Ba2Mg3Al in R-3m, No. 166 | AM05 | unit cell volume (hexagonal axes) 547.3 Å³ | number of atoms in the cell 18
β-Ga2O3 in C2/m | DFT (r2SCAN) | unit cell volume (Z = 4) 210.0 Å³
Ir2RhPt12 in I4/m | DFT-PBEsol | unit cell volume 443.6 Å³ | number of atoms in the cell 30
SrCaLa2Ag2Te6 in Pm, No. 6 | DFT (r2SCAN) | unit cell volume 395.3 Å³ | number of formula units Z 1
Sr16Ti6IrTaO32 in P-1, No. 2 | r²SCANh | unit cell volume 765.0 Å³ | number of formula units Z 1 | volume per atom 13.66 Å³
UOs in Pm-3m, No. 221 | DFT (r2SCAN) | unit cell volume 39.40 Å³ | number of atoms in the cell 2
Fe7InN2 in P4/mmm, No. 123 | PET-OMat-S (machine-learned potential) | unit cell volume 113.0 Å³ | number of formula units Z 1 | volume per atom 11.30 Å³
CuMnF6 in P42nm, No. 102 | PBE+U | unit cell volume 198.9 Å³ | number of atoms in the cell 16 | volume per atom 12.43 Å³
SbHSF10 in P21/c, No. 14 | r²SCAN+rVV10 | unit cell volume 667.2 Å³ | number of atoms in the cell 52
Be2Ge in Fm-3m, No. 225 | SevenNet-0 (machine-learned potential) | unit cell volume (12 atoms) 161.3 Å³
Co3MnS4 in P-43m, No. 215 | DFT (r2SCAN) | unit cell volume (Z = 1) 154.6 Å³
Cu5Hg2Ga in Fmmm, No. 69 | HISS | unit cell volume (Z = 4) 462.5 Å³ | volume per atom 14.45 Å³
Ni2Te in P63/mmc | MS0 | unit cell volume 90.11 Å³ | number of atoms in the cell 6
La2FeMo3C4 in C222 | DFT (r2SCAN) | unit cell volume (20 atoms) 294.7 Å³
Ge2FeTaO6 in P4/mmm | PET-OMat-S (machine-learned potential) | unit cell volume 124.3 Å³ | number of atoms in the cell 10 | volume per atom 12.43 Å³
ordered SrYAuSe1.5S1.5 in Pm, No. 6 | SOGGA11 | unit cell volume 309.7 Å³ | number of atoms in the cell 12